1. RuSi2 (Fm-3m): r²SCAN volume of the conventional unit cell 178.8 Å³, number of formula units Z 4
2. monoclinic TaNb<sub>2</sub>CN<sub>2</sub> (Cm): SevenNet-l3i5 (machine-learned potential) unit cell volume 134.9 Å³, number of atoms in the cell 12
3. monoclinic Cd<sub>3</sub>HgZnSe<sub>5</sub> (Cc): GGA-PBEsol cell volume 1079 Å³, number of formula units Z 4
4. triclinic SiGeSeS<sub>3</sub> (P1): GGA-PBE cell volume 151.2 Å³, number of formula units Z 1, volume per atom 25.20 Å³
5. monoclinic Be<sub>3</sub>AlCrN<sub>5</sub> (P2<sub>1</sub>): r²SCAN conventional cell volume (Z = 2) 173.8 Å³
6. monoclinic Sn<sub>3</sub>CdHgSe<sub>5</sub> (Cm): PET-MAD-S 1.6 (machine-learned potential) volume of the conventional unit cell (20 atoms) 519.8 Å³
7. rhombohedral La<sub>3</sub>Cu<sub>7</sub>Pd<sub>2</sub> (R-3m): r²SCAN conventional cell volume (hexagonal axes) 626.1 Å³, number of atoms in the cell 36
8. monoclinic K<sub>3</sub>CrGe<sub>2</sub>O<sub>7</sub> (C2/c): PBE+U unit cell volume (52 atoms) 940.2 Å³